DFT results

| formula | space group | system | functional | remark | result | experiment |
|---|---|---|---|---|---|---|
| InIr3Sc2 | P-3m1 | - | DFT (r2SCAN) | - | D(EF) 0.071 per eV per atom | - |
| ordered Be2Zn0.5Cd0.5Se3 | P1 | - | OFR2 | - | enthalpy of formation -0.79 eV/atom | - |
| ordered Sn0.5Ge0.5O2 | Cmmm | - | GW (G₀W₀@PBE) | - | calculated electronic band gap 2.76 eV | - |
| In2S3 | Cmc21 | - | r2SCAN and r2SCAN+rVV10 | - | refractive index na (E ∥ a) 2.550; nb 2.318; refractive index for polarisation parallel to the c-axis 2.615 | In2S3 (γ, P-3m1): refractive index = 3.06 (300 K, As-doped), refractive index = 2.84 (300 K, Sb-doped) |
| AgCu2 | C2/m | - | DFT (r2SCAN) | - | mean atomic volume 13.5 Å³ per atom | - |
| Lu2NiGe6 | C2/m | interstitial H | DFT (r2SCAN) | - | difference in total cell magnetic moment (with minus without one interstitial H atom) 0.00 μ_B | - |
| CuYSe2 | P2/m | Cu self-interstitial, at the chemical potential limit most favorable to the defect | r2SCAN with HSE06 band edges | - | formation energy (charge +1, Fermi level at VBM) -0.30 eV; formation energy (charge 0, Fermi level at VBM) 1.28 eV | - |
| Nb24TmLa7O72 | Cm | NM calculation | DFT (r2SCAN) | - | enthalpy of formation -3.11 eV/atom | - |
| Zr2N2Se | P6_3/mmc | for T = 300 K | DFT (r2SCAN) | - | frequency at which the normalised accumulated lattice thermal conductivity for 100 nm crystallites reaches 50% 121 1/cm; frequency at which the normalised accumulated lattice thermal conductivity for 100 nm crystallites reaches 90% 221 1/cm | - |
| wurtzite beryllium telluride | - | Cu interstitial defect | hybrid DFT (HSE06) | - | (+/0) donor level above the valence band 2.08 eV; (+/0) donor level below the conduction band 0.84 eV; (0/-) acceptor level above the valence band 2.43 eV; (0/-) acceptor level below the conduction band 0.48 eV | - |
| ZnZrMg14 | P-6m2 | - | DFT (r2SCAN) | - | absorptive part of the interband relative permittivity at 3 eV 7.6; absorptive part of the interband relative permittivity at 5 eV 1.2 | - |
| CoUGe | Pnma | - | DFT (r2SCAN) | metallic, and in good metals electrons carry most of the heat | Pugh ratio (K/G) 2.02; P-wave velocity VP 3.88 km/s; speed of sound (transverse waves) 2.12 km/s; average elastic wave velocity vm 2.36 km/s; θ_Debye 270 K; glass limit of κ_lat 0.67 W/mK | - |